| crystal | space group | system | functional | remark | formation energy with Fermi level in mid gap [eV] |
|---|---|---|---|---|---|
| orthorhombic strontium zirconium trioxide | Pnma | point defect Pr_Sr, in the growth regime where the defect forms most readily | r²SCAN with HSE06 band edges | further charges may be stable | -2.05 |
| CsNaO3Ti | Cmcm | point defect H_i, in the growth regime where the defect forms most readily | r²SCAN with HSE06 band edges | - | 1.00 |
| O9Ta2Te2 | P21/c | point defect V_O, Wyck. 4e, frac. coords 0.28 0.07 0.91, defect's lowest-energy growth limit | r²SCAN with HSE06 band edges | further charges may be stable | 0.70 |
| As4Cu2Mg2Sr3 | P-3m1 | point defect Fe_Mg, in the growth regime where the defect forms most readily | r²SCAN with HSE06 band edges | - | 0.61 |
| PtSnTe | Pca21 | point defect O_Te, in the growth regime where the defect forms most readily | r²SCAN with HSE06 band edges | - | 2.62 |
| monoclinic ZrO2 | P21/c | Sc on Zr's site, in the growth that favours it most | r²SCAN with HSE06 band edges | - | -0.03 |
| hafnium(IV) sulfide | P63/mmc | point defect Nb_Hf, in the growth regime where the defect forms most readily | r²SCAN+rVV10 with HSE06 band edges | - | 0.76 |
| NaPr(SeO4)2 | P-1 | interstitial Na, in equilibrium with the phases into which the crystal would decompose | r²SCAN with HSE06 band edges | further charges may be stable | 0.64 |
| Mg3ZnO4 | Pmmm | interstitial Zn, in the growth that favours it most | r²SCAN with HSE06 band edges | further charges may be stable | 4.77 |
| Ga2AlSb3 | I-4m2 | C on Sb's site, site 4f at 0 0.5 0.58, in the growth that favours it most | r²SCAN+rVV10 with HSE06 band edges | - | 2.09 |
| ordered Ga0.875Al0.125As | F-43m | point defect Ga_Al, in the growth regime where the defect forms most readily | r²SCAN with HSE06 band edges | - | -0.03 |
| ordered Sc0.25Ga0.75N | Cm | point defect N_i, in the growth regime where the defect forms most readily | r²SCAN with HSE06 band edges | - | 4.14 |
| La3YO6 | R-3 | Zr on La's site, in the growth that favours it most | r²SCAN with HSE06 band edges | - | -0.68 |
| F6PdZn | R-3 | point defect O_F, in the growth regime where the defect forms most readily | r²SCAN with HSE06 band edges | further charges may be stable | 2.27 |
| Cu2MgO4 | I41/a | F on O's site, in equilibrium with the phases into which the crystal would decompose | r²SCAN with HSE06 band edges | further charges may be stable | 0.79 |
| Dy2OS2 | P21/c | point defect N_S, Wyck. 4e, frac. coords 0.42 0.22 0.47, defect's lowest-energy growth limit | r²SCAN with HSE06 band edges | - | 1.90 |
| N12P6SZn4 | I-43m | point defect V_Zn, Δμ from equilibrium with the host's decomposition products | r²SCAN with HSE06 band edges | - | 1.79 |
| AsCuGeS | R3m | point defect V_S, in the growth regime where the defect forms most readily | r²SCAN with HSE06 band edges | further charges may be stable | 0.74 |
| calcium dioxide | C2/c | point defect C_O, Δμ from equilibrium with the host's decomposition products | r²SCAN with HSE06 band edges | further charges may be stable | 6.40 |
| ordered W0.5Mo0.5S2 | Amm2 | point defect S_W, in the growth regime where the defect forms most readily | r²SCAN+rVV10 with HSE06 band edges | - | 3.37 |
| Ca2O6PtSn | P21/c | point defect H_i, in the growth regime where the defect forms most readily | r²SCAN with HSE06 band edges | - | 1.07 |
| Tl2TeO3 | P21/c | Cl on O's site, site 4e at 0.11 0.7 0.34, in the growth that favours it most | r²SCAN+rVV10 with HSE06 band edges | further charges may be stable | 1.12 |
| BiIn2Se4 | P4/nnc | S on Se's site, in the growth that favours it most | r²SCAN+rVV10 with HSE06 band edges | further charges may be stable | 0.13 |
| ordered Rb0.5Na0.5ZnP | P-3m1 | point defect Na_Zn, in the growth regime where the defect forms most readily | r²SCAN with HSE06 band edges | further charges may be stable | 1.26 |
| zinc aluminum sulfide | Fd-3m | point defect In_Zn, in the growth regime where the defect forms most readily | r²SCAN with HSE06 band edges | - | -0.01 |
| rocksalt strontium monoxide | - | point defect Li_Sr, in the growth regime where the defect forms most readily | r²SCAN with HSE06 band edges | further charges may be stable | 0.49 |
| AgNa3O2 | Ibam | point defect Mg_Na, 4a position (0, 0, 0.25), optimal growth conditions for forming this defect | r²SCAN with HSE06 band edges | - | 1.66 |
| InMgS4Y | Imma | point defect H_i, in the growth regime where the defect forms most readily | r²SCAN with HSE06 band edges | - | 0.44 |
| Ba2FO3Sc | I4mm | point defect H_i, in the growth regime where the defect forms most readily | r²SCAN with HSE06 band edges | - | 1.45 |
| In3AlSb4 | P-43m | Pr on In's site, in the growth that favours it most | r²SCAN+rVV10 with HSE06 band edges | - | 2.19 |
| NbS4 | C2/c | point defect H_i, in the growth regime where the defect forms most readily | r²SCAN+rVV10 with HSE06 band edges | - | 0.81 |
| beta-BaCu4S3 | - | point defect P_S, growth environment most conducive to this defect, lattice site 4c (0, 0.94, 0.25) | r²SCAN with HSE06 band edges | The perfect crystal gains by a distortion that a defect or a carrier set off in another calculation, so it is probably unstable at 0 K, and these numbers are for the undistorted form | 0.72 |